Simulation summary

C3H10BaNO9P3 (space group P-1)
functional: r²SCAN+rVV10
conventional cell volume: 533.0 Å³
number of atoms in the cell: 54

tantalum (space group Im-3m)
functional: BEEF-vdW
unit cell volume (2 atoms): 36.70 Å³
volume per atom: 18.35 Å³

Mn3Mo4 (space group P6/mmm)
functional: DFT-r2SCAN
volume of the conventional unit cell: 100.2 Å³
number of formula units Z: 1

rubidium copper trichloride (space group I4/mcm)
functional: DFT-r2SCAN
conventional cell volume (Z = 4): 482.9 Å³

TiNb3C2Ge2 (space group P3m1)
functional: DFT-r2SCAN
cell volume V: 112.8 Å³
number of formula units Z: 1

Al2InP3 (space group P3m1)
functional: DFT-r2SCAN
volume of the unit cell: 132.7 Å³
number of formula units Z: 1

BiPd4Sr (space group F-43m)
functional: DFT-r2SCAN
unit cell volume (Z = 4): 467.0 Å³
volume per atom: 19.46 Å³

Mg4ZnSe5 (space group C2/m)
functional: DFT-PBEsol
unit cell volume: 408.2 Å³
number of formula units Z: 2

AlGa2InSb4 (space group R3m)
functional: AM05
volume of the conventional unit cell (hexagonal axes): 731.8 Å³
number of formula units Z: 3

TiSnO4 (space group Cmmm)
functional: r²SCAN+rVV10
unit cell volume: 134.2 Å³
number of atoms in the cell: 12
volume per atom: 11.18 Å³

V2FeMnLi2O8 (space group C2/m)
functional: MACE-MPA-0 (machine-learned potential)
conventional cell volume (Z = 2): 333.5 Å³

MoSbS4 (space group P63/mmc)
functional: r²SCAN+rVV10
volume of the conventional unit cell (12 atoms): 247.3 Å³